* TiMo₂ (No. 164): r2SCAN net magnetization 0.00 μB/atom
* NaTl₄Te₂I (No. 140): r2SCAN+rVV10 ΔEf -0.62 eV per atom